Simulation summary

* CaAuInGa in C2/m, #12: PBEsol unit cell volume (16 atoms) 337.6 Å³
* Ni$_2$Al in Cmmm, #65: r²SCAN unit cell volume 134.6 Å³, number of atoms in the cell 12
* KMnBr2Cl2 in R3: PBE unit cell volume (hexagonal axes) 1911 Å³, number of formula units Z 9
* rhombohedral KAsF$_6$ in R-3, #148: LDA unit cell volume (hexagonal axes) 295.3 Å³, number of atoms in the cell 24
* GaS in P2/m, #10: r²SCAN unit cell volume 371.0 Å³, number of formula units Z 8
* MnCr$_2$S$_4$ in C2/m, #12: r²SCAN unit cell volume 248.8 Å³, number of atoms in the cell 14, volume per atom 17.77 Å³
* In$_6$GaAs$_7$ in R3, #146: MACE-MPA-0 (machine-learned potential) unit cell volume (hexagonal axes, Z = 3) 1212 Å³
* Cd$_4$CBr$_4$ in I4/mmm, #139: SevenNet-l3i5 (machine-learned potential) unit cell volume (Z = 2) 410.2 Å³
* Ru$_3$Co$_2$Ni$_2$ in Cm, #8: PBEsol unit cell volume 163.2 Å³, number of formula units Z 2
* ZrAu$_6$Al in P4/mmm, #123: HSE06 unit cell volume (8 atoms) 142.2 Å³
* Pd$_2$GeSi in P2$_1$, #4: LDA unit cell volume (8 atoms) 117.2 Å³
* L12 PdAu$_3$: MACE-MPA-0 (a learned potential that was trained on PBE), at its own relaxed structure and not DFT's unit cell volume (4 atoms) 69.36 Å³
* CaSc2Au3 in P4/mmm: r²SCAN unit cell volume (Z = 1) 124.0 Å³
* YCuOSe in P4/nmm, #129: r²SCAN+rVV10 unit cell volume (Z = 2) 129.0 Å³
* Ir$_4$SiGe in Pmn2$_1$, #31: r²SCAN+rVV10 unit cell volume 164.8 Å³, number of atoms in the cell 12
* C14 HfFe$_2$ in P6$_3$/mmc, #194: PET-OMat-S (machine-learned potential) unit cell volume (Z = 4) 166.9 Å³